Computed values

triclinic CoNi4Pt7 (P-1) | r²SCAN | total magnetic moment per atom: 0.7 μ_B/atom
monoclinic PuOF2 (C2/c) | r2SCAN+U | total magnetic moment per atom: 1.0 μ_B/atom
monoclinic Ca2MnN2 (C2/m) | r²SCAN | total magnetic moment per atom: 0.0 μ_B/atom
trigonal TlGa15S16 (P3m1) | HSE06+D3 | total magnetic moment per atom: 0.0 μ_B/atom
LaTiClF6 (P21/m) | r²SCAN | total magnetic moment per atom: 0.0 μ_B/atom
RbNa2NpCl6 (R3) | r2SCAN+rVV10 | total magnetic moment per atom: 0.4 μ_B/atom
orthorhombic CrTaO5 (Pnma) | r2SCAN+U | total magnetic moment per atom: 0.1 μ_B/atom
triclinic Cu3AgBi2O8 (P-1) | HSE03 | total magnetic moment per atom: 0.1 μ_B/atom
orthorhombic Fe4O5 (Cmcm) | B3LYP | total magnetic moment per atom: 0.5 μ_B/atom
triclinic C26H24Cl2N8NiO10S2 (P-1) | r2SCAN+rVV10 | total magnetic moment per atom: 0.0 μ_B/atom
tetragonal Ti8Ni3Ag (P4/mmm) | r²SCAN | total magnetic moment per atom: 0.0 μ_B/atom
trigonal Ba2Rh3 (P-3m1) | PBEsol | total magnetic moment per atom: 0.0 μ_B/atom